With DFT-HSE06, we obtain for a strontium–strontium defect pair (Sr_{Hf}–Sr_{Hf}) in polar orthorhombic HfO2 in Pca2_1 (remark: the host may rearrange around Sr_Hf–Sr_Hf(+2)) a net spin magnetic moment m_s at defect charge +2 of 2 Bohr magnetons.